Simulation summary

CsSrAsS4 (space group P21/m, No. 11)
functional: r2SCAN+rVV10 shifted to the HSE06 gap
onset of direct absorption at 1 per μm: 3.40 eV
calculated onset above band gap: 0.23 eV
onset of direct absorption at 10 per μm: 4.05 eV
direct absorption at 589 nm: 0.00 per μm
efficiency of an ideal solar cell 0.5 μm thick by direct absorption: 1.8 %

Cs2Y2SeS3 (space group P3m1, No. 156)
functional: r2SCAN+rVV10 shifted to the HSE06 gap
onset of direct absorption at 1 per μm: 3.52 eV
calculated onset above band gap: 0.78 eV
onset of direct absorption at 10 per μm: 3.78 eV
direct absorption at 589 nm: 0.00 per μm
efficiency of an ideal solar cell 0.5 μm thick by direct absorption: 0.9 %